First-principles data

- ZrFe4Al (F-43m): PBEsol, quasi-harmonic to first order mean linear thermal expansion at 300 K by PBEsol 7.5 10⁻⁶/K, mean linear thermal expansion from 300 to 1000 K by PBEsol 8.0 10⁻⁶/K, mean Grüneisen parameter at 300 K by PBEsol 1.38, thermal pressure coefficient at 300 K by PBEsol 4.12 MPa/K